Computed values

Q: What does PBE0 give for Y on Hf's site next to interstitial Cu in monoclinic HfO2 (space group P21/c)?
A: The association energy (Y(Hf)^{-1} + Cu(i)^{+3} ⇌ (Y(Hf)–Cu(i))^{+2}, energy released on pairing) is 0.89 eV, the association energy (Y(Hf)^{-1} + Cu(i)^{+2} ⇌ (Y(Hf)–Cu(i))^{+1}, energy released on pairing) is 0.62 eV, the association energy (Y(Hf)^{-1} + Cu(i)^{+1} ⇌ (Y(Hf)–Cu(i))^{0}, energy released on pairing) is 0.35 eV and the association energy (Y(Hf)^{-1} + Cu(i)^{-1} ⇌ (Y(Hf)–Cu(i))^{-2}, energy released on pairing) is 0.00 eV.